Calculated properties

compound  space group  theory  remark  magnetic moment [μB per formula unit]
Ba3Sr2Ag3  Cmcm  r2SCAN meta-GGA  -  0.7
Mg3Ag3Au2  Pmmm  r2SCAN meta-GGA  -  0.00
PdNiTa  No. 129  OFR2  -  0.00
Al16Ga16As31N  No. 42  r²SCANh  -  0.00
PtCo3Y4  No. 123  r2SCAN meta-GGA  another spin order may be lower  1.87
Nb2Cu2B  C2/c  r2SCAN meta-GGA  -  0.00
CdSb2  No. 164  r²SCAN+D4  -  0.00
hexagonal ZnTe  No. 186  r2SCAN meta-GGA  -  0.00
LaCo4Sn3Sb9  P1  r²SCAN+rVV10  -  0.00
InRuSc2  No. 123  r2SCAN meta-GGA  -  0.00
AgCu2Hf3  No. 227  r2SCAN meta-GGA  -  0.00
ScCu6NaO8  No. 200  r²SCAN+U  -  0.00
FeLiNa4F8  No. 65  r²SCAN+U  -  5.00
TaCoBa2O6  No. 12  r²SCAN+U  -  0.00
AmBiCaBaO6  No. 2  r2SCAN meta-GGA  -  0.00
InNiF3  Pm-3m  mBJ  -  0.00